Computed values

Calculations on AgPdIO6 in P-31c with DFT (r2SCAN) yield a computed smallest direct gap including spin–orbit coupling (SOC) of 1.19 eV.
Calculations on NaNiIO6 in P312 with DFT (r2SCAN) yield a computed smallest direct gap including spin–orbit coupling (SOC) of 1.81 eV.